Task: estimate the Boltzmann equation in PET-MAD, on a structure that the potential relaxed and DFT didn't result for PtIrSiPS2 [P21] (temperature: 300).
Answer: coherence fraction κC/κL at 300 K (MLIP, BTE) 0.12 %, four-phonon scattering rate normalized to the total rate for heat-carrying phonons at 300 K (BTE with MLP force constants) 4.0 %, κ-weighted median phonon MFP (MLIP, BTE, 300 K) 222.0 nm, κL along a at 300 K (MLIP, BTE) 37.87 W/(m·K), κL along b at 300 K (BTE, MLIP) 39.21 W/(m·K) and phonon thermal conductivity along the c axis at 300 K from the BTE with an ML potential 38.66 W/(m·K)

Q: What does Boltzmann equation in PET-MAD, on a structure that the potential relaxed and DFT didn't give for cadmium germanium arsenide [I-42d] (temperature: 300, grain: 50)?
A: The coherence fraction κC/κL at 300 K (MLIP, BTE) is 1.53 %, the four-phonon scattering rate normalized to the total rate for heat-carrying phonons at 300 K (BTE with MLP force constants) is 11.3 %, the κ-weighted median phonon MFP (MLIP, BTE, 300 K) is 257.3 nm, the κL along a at 300 K (MLIP, BTE) is 8.21 W/(m·K), the κL along b at 300 K (BTE, MLIP) is 8.21 W/(m·K) and the phonon thermal conductivity along the c axis at 300 K from the BTE with an ML potential is 8.40 W/(m·K).
Experiment gives it a thermal conductivity of 4.18 W/(m K) (single crystal, in the basal plane) and a thermal conductivity of 4.8 W/(m K) (chalcopyrite, 300 K).

Task: estimate the Boltzmann equation in PET-OMat, on a structure that the potential relaxed and DFT didn't result for CrSnAsO6 [P312] (temperature: 300).
Answer: coherence fraction κC/κL at 300 K (MLIP, BTE) 1.04 %, four-phonon scattering rate normalized to the total rate for heat-carrying phonons at 300 K (BTE with MLP force constants) 2.4 %, κ-weighted median phonon MFP (MLIP, BTE, 300 K) 85.9 nm, κL along a at 300 K (MLIP, BTE) 22.65 W/(m·K), κL along b at 300 K (BTE, MLIP) 22.65 W/(m·K) and phonon thermal conductivity along the c axis at 300 K from the BTE with an ML potential 22.02 W/(m·K)

Q: What does Boltzmann equation in PET-MAD, on a structure that the potential relaxed and DFT didn't give for Sr2AlVO6 [Fm-3m] (temperature: 300, grain: 20)?
A: The coherence fraction κC/κL at 300 K (MLIP, BTE) is 7.07 %, the four-phonon scattering rate normalized to the total rate for heat-carrying phonons at 300 K (BTE with MLP force constants) is 6.0 %, the κ-weighted median phonon MFP (MLIP, BTE, 300 K) is 19.2 nm, the κL along a at 300 K (MLIP, BTE) is 9.93 W/(m·K), the κL along b at 300 K (BTE, MLIP) is 9.93 W/(m·K) and the phonon thermal conductivity along the c axis at 300 K from the BTE with an ML potential is 9.93 W/(m·K).

Q: What does Boltzmann equation in PET-MAD, on a structure that the potential relaxed and DFT didn't give for ZnGeN2 [I-42d] (temperature: 300)?
A: The coherence fraction κC/κL at 300 K (MLIP, BTE) is 0.56 %, the four-phonon scattering rate normalized to the total rate for heat-carrying phonons at 300 K (BTE with MLP force constants) is 3.5 %, the κ-weighted median phonon MFP (MLIP, BTE, 300 K) is 302.6 nm, the κL along a at 300 K (MLIP, BTE) is 62.42 W/(m·K), the κL along b at 300 K (BTE, MLIP) is 62.42 W/(m·K) and the phonon thermal conductivity along the c axis at 300 K from the BTE with an ML potential is 67.49 W/(m·K).

Q: What does Boltzmann equation in PET-MAD, on a structure that the potential relaxed and DFT didn't give for TlLa2VW2O12 [P-1] (temperature: 300)?
A: The coherence fraction κC/κL at 300 K (MLIP, BTE) is 56.32 %, the four-phonon scattering rate normalized to the total rate for heat-carrying phonons at 300 K (BTE with MLP force constants) is 11.7 %, the κ-weighted median phonon MFP (MLIP, BTE, 300 K) is 1.1 nm, the κL along a at 300 K (MLIP, BTE) is 1.01 W/(m·K), the κL along b at 300 K (BTE, MLIP) is 0.78 W/(m·K) and the phonon thermal conductivity along the c axis at 300 K from the BTE with an ML potential is 0.57 W/(m·K).

Q: What does Boltzmann equation in PET-MAD, on a structure that the potential relaxed and DFT didn't give for YCuSe2 [R-3m] (temperature: 300, grain: 20)?
A: The coherence fraction κC/κL at 300 K (MLIP, BTE) is 8.00 %, the four-phonon scattering rate normalized to the total rate for heat-carrying phonons at 300 K (BTE with MLP force constants) is 30.0 %, the κ-weighted median phonon MFP (MLIP, BTE, 300 K) is 14.1 nm, the κL along a at 300 K (MLIP, BTE) is 1.93 W/(m·K), the κL along b at 300 K (BTE, MLIP) is 1.93 W/(m·K) and the phonon thermal conductivity along the c axis at 300 K from the BTE with an ML potential is 2.13 W/(m·K).

Task: estimate the Boltzmann equation in PET-MAD, on a structure that the potential relaxed and DFT didn't result for vanadium pentoxide [C2/m] (temperature: 300).
Answer: coherence fraction κC/κL at 300 K (MLIP, BTE) 7.46 %, four-phonon scattering rate normalized to the total rate for heat-carrying phonons at 300 K (BTE with MLP force constants) 15.8 %, κ-weighted median phonon MFP (MLIP, BTE, 300 K) 12.9 nm, κL along a at 300 K (MLIP, BTE) 4.24 W/(m·K), κL along b at 300 K (BTE, MLIP) 8.05 W/(m·K) and phonon thermal conductivity along the c axis at 300 K from the BTE with an ML potential 1.86 W/(m·K)
As measured, V2O5 (Pmmn) has a thermal conductivity of 4.4 W/(m K) (298 K).